First-principles data

When Y2Co2O7 (space group R-3) is calculated with r2SCAN+U, the mean Bader charge (Y) is 2.24 e, the mean Bader charge (Co) is 1.71 e and the mean Bader charge (O) is -1.13 e.

We ran DFT (r2SCAN) on Ag2BaGeS4 (space group No. 23) and found that its hole mass (along a) is 0.41 m_e, its hole mass (along b) is 0.44 m_e and its hole mass (along c) is 0.73 m_e.

Measurements on unstrained PbS (Fm-3m) find a band gap of 0.41 eV (bulk). When galena (PbS) (space group Fm-3m) (+3% uniaxial strain along [110], other dimensions held) is calculated with HSEsol, the calculated band gap is 0.67 eV.

When GeMgO8P2 (space group No. 12) is calculated with r2SCAN shifted to the HSE06 gap, the onset of direct absorption at 1 per μm is 6.23 eV, the calculated onset above band gap is 0.71 eV, the onset of direct absorption at 10 per μm is 7.25 eV, the direct absorption at 589 nm is 0.00 per μm and the efficiency of an ideal solar cell 0.5 μm thick by direct absorption is 0.0 %.